Calculated properties

At the PBEsol level, ordered PbS0.4Se0.6 (R-3m) shows a lowest optical phonon at the zone centre (negative if imaginary) of 32.58 cm⁻¹.
At the r2SCAN level, FePt2Cu (Pmmm) shows a reflectance (450 nm) of 64 %, a reflectance (550 nm) of 62 %, a reflectance (633 nm) of 61 % and a reflectance (650 nm) of 62 %.
At the r2SCAN+rVV10 level, YCsGeBr6 (P312) shows a mean Bader charge (Cs) of 0.88 e, a mean Bader charge (Y) of 2.09 e, a mean Bader charge (Ge) of 1.04 e and a mean Bader charge (Br) of -0.67 e.
According to r2SCAN, GaCo4Sc4 (C2/m) has a largest spin moment within a sphere of 1.19 μB.
According to LDA, AlY2N3 (Immm) has a theoretical band gap of 0.55 eV.
According to r2SCAN with spin–orbit coupling, free holes in chalcopyrite GaCuTe2 (I-42d) (remark: The undoped crystal's own electrons and holes change the coefficient by 10 μV/K or more up to 10¹⁹ per cm³ at 900 K, and the second set's often at heavier doping and lower temperature too. Those values hang on the gap, and on giving electrons and holes the same relaxation time. r2SCAN usually makes a gap too narrow. HSE06 gives these bands a gap of 1.18 eV) has a highest power factor over relaxation time (with a coefficient of at least 100 microvolt per K, 600 K) of 16 ×10¹⁰ W/(m K² s) and a highest power factor over relaxation time (with a coefficient of at least 100 microvolt per K, 900 K) of 38 ×10¹⁰ W/(m K² s).
According to rVV10, C4H4TlI3N2 (P-1) (remark: doubtful) has a hole mass (harmonic mean over directions) of 3.207 m_e.
According to r2SCAN, Zn4RuNi5 (P4/mmm) has an interband ε2 (3 eV) of 9.6 and an interband ε2 (5 eV) of 7.4.
At the r2SCAN+rVV10 level, a (11-20)-oriented surface of Ga4CdAs4S (R3m) shows a surface ionization energy of 5.35 eV.
At the r2SCAN level, TaBa2N3 (C2/c) (300 K) shows a lattice thermal conductivity of 1.8 W/(m K), an isotopically pure lattice thermal conductivity of 1.8 W/(m K), a lattice thermal conductivity in 100 nm grains of 1.4 W/(m K), a lattice thermal diffusivity of 1.1 mm²/s, an isochoric heat capacity of 1.70 MJ/(m³ K) and a heat capacity weighted anharmonic linewidth percent of frequency of 2.8.
According to PBEsol, Al6Ba4O12Te (I-43m) (using the Sr4Al6O12Te cell parameters) has a theoretical smallest direct gap of 2.933 eV.
According to LDA, Ni5Lu (P6/mmm) has a density of states within about 0.2 eV of the Fermi level of 1.235 states/eV per atom and a largest spin moment on one atom of 0.000 μB.